With r2SCAN+rVV10, we obtain for Cl1 Cs1 Pa1 Te2 (space group P2_1/m) a magnetic moment per atom of 0.00 μB per atom.
Calculations on Fe2Ga2S5 (space group P-3m1) with rVV10 (remark: not the ground state) yield a magnetic moment per atom of 0.80 μB per atom.
Calculations on GdFe4Al8 (space group I4/mmm) with DFT-r2SCAN yield a magnetic moment per atom of 0.00 μB per atom.
With DFT-r2SCAN, we obtain for Ag1 F6 Zn2 (space group C2/m) a magnetic moment per atom of 0.00 μB per atom.
With DFT-HSE06, we obtain for trigonal FeGa2S4 (ferromagnetic (0001) planes stacked antiferromagnetically) a magnetic moment per atom of 0.00 μB per atom.
With r2SCAN+rVV10, we obtain for Bi3 In5 (space group I4/mcm) a magnetic moment per atom of 0.00 μB per atom.
With DFT-r2SCAN, we obtain for Cu1 S2 Se2 V2 (space group F-43m) a magnetic moment per atom of 0.44 μB per atom.
Calculations on Ag2CuMgF6 (space group P21/c) with DFT-r2SCAN yield a magnetic moment per atom of 0.00 μB per atom.